At the AM05 level, BAl3N3P (space group Amm2) shows a unit cell volume (Z = 2) of 179.1 Å³. According to r2SCAN, Ca3Mg4Ge4 (space group Immm) has a unit cell volume (Z = 2) of 491.7 Å³ and a volume per atom of 22.35 Å³. According to r2SCAN, Pt4CuAgGa2 (space group Cmmm) has a unit cell volume (16 atoms) of 234.5 Å³. At the rev-vdW-DF2 level, Cr2OTeI2 (space group Pmm2) shows a unit cell volume of 151.7 Å³ and a number of formula units Z of 1. At the r2SCAN+rVV10 level, TlCdAsSe3 (space group Pmn21) shows a unit cell volume (24 atoms) of 713.5 Å³. According to r2SCAN, Co5Ga8 (space group Pm-3m) has a unit cell volume (13 atoms) of 179.3 Å³ and a volume per atom of 13.79 Å³. According to HSE06, Y3Co3Sn (space group Cmcm) (remark: doubtful: the cell isn't fully relaxed) has a unit cell volume of 613.6 Å³, a number of formula units Z of 4 and a volume per atom of 21.91 Å³. According to HSE06, Mg3HgZn4Te8 (space group P3m1) has a unit cell volume (16 atoms) of 504.5 Å³ and a volume per atom of 31.53 Å³. At the LDA level, ordered AlAs0.5Sb0.5 (space group R3m) shows a unit cell volume (hexagonal axes, 12 atoms) of 306.5 Å³ and a volume per atom of 25.54 Å³. At the HSE06 level, Mg4Zn2S3Te3 (space group P3m1) shows a unit cell volume of 317.9 Å³ and a number of formula units Z of 1. According to r2SCAN, BaRhPtIn2 (space group P4/nmm) has a unit cell volume of 239.9 Å³ and a number of atoms in the cell of 10. At the PBE level, Hf2NbZr2N5 (space group C2/m) shows a unit cell volume of 234.0 Å³ and a number of atoms in the cell of 20. According to r2SCAN+rVV10, SrSc2Te4 (space group Pnma) has a unit cell volume of 858.2 Å³ and a number of atoms in the cell of 28. According to r2SCAN+rVV10, Cs2SrNb6Cl18 (space group R-3) has a unit cell volume (hexagonal axes, Z = 3) of 2029 Å³ and a volume per atom of 25.05 Å³. According to r2SCAN, ZnBe3O4 (space group I-42m) has a unit cell volume of 127.2 Å³, a number of atoms in the cell of 16 and a volume per atom of 7.950 Å³. At the r2SCAN level, IrSbTe (space group Pca21) shows a unit cell volume (12 atoms) of 268.2 Å³ and a volume per atom of 22.35 Å³.